Task: estimate the r2SCAN result for LaIrAl4 (Cmcm).
Answer: elastic constant (C11) 190 GPa, elastic constant (C12) 37.5 GPa, elastic constant (C13) 73.8 GPa, elastic constant (C22) 157 GPa, elastic constant (C23) 48.8 GPa and elastic constant (C33) 148 GPa

Task: estimate the r2SCAN result for Y2Be2SiO7 (P-421m) (remark: signs depend on the cell's orientation).
Answer: piezoelectric strain coefficient (d14) 6.0 pC/N and piezoelectric strain coefficient (d36) 3.2 pC/N

Task: estimate the HSE06 result for CaCu3Mn3RuO12 (R-3).
Answer: sizes of the largest moments within atomic spheres (Mn) 2.69 μB, sizes of the largest moments within atomic spheres (Ru) 1.08 μB and sizes of the largest moments within atomic spheres (Cu) 0.71 μB

Q: What does r2SCAN with HSE06 band edges give for a hydrogen interstitial defect in Mg2InPN4 (Pmn21) (optimal growth conditions for forming the defect)?
A: The formation energy with Fermi level in mid gap is 1.05 eV.

Task: estimate the RPA+ on HSE06's orbitals result for a neutral oxygen vacancy defect (on the site with bonds of Ga 1.84, Ga 1.84, Ga 1.94 Å) in β-gallia (neutral charge state) (remark: this method missed its lab check).
Answer: formation energy (against half a free O2 molecule) 4.60 eV

Q: What does optPBE-vdW give for L10 NiFe (P4/mmm) (uniaxially strained by -1.5% along [100])?
A: The lowest optical phonon at the zone centre (negative if imaginary) is 193.8 cm⁻¹.

Task: estimate the r2SCAN result for Nb3Cr3C (Fd-3m).
Answer: absorption of a small sphere in water (400 to 700 nm) 9.7 μm²/μm³ and absorption of a small sphere in water (700 to 1350 nm) 3.2 μm²/μm³

Q: What does r2SCAN give for Zr2Rh3Au (P-3m1)?
A: The interband ε2 (3 eV) is 19 and the interband ε2 (5 eV) is 13.